DFT results

Formula, Symmetry, Method, Remark, Result
tetragonal NaCuIn2Te4, I-4, r2SCAN+rVV10, -, calculated minimum direct energy gap 0.76 eV; calculated E_gap with SO coupling 0.59 eV
brannerite-type magnesium metavanadate, -, HSE06, it relaxed far from the starting structure, calculated minimum direct energy gap 4.47 eV